revTPSS gives Sc₃Mg₂Tc (space group Cmmm) a cell volume V of 500.9 Å³ and a number of formula units Z of 4.
DFT-PBEsol gives Mg2SiGePAs3 (space group P1) a cell volume V of 186.3 Å³ and a number of formula units Z of 1.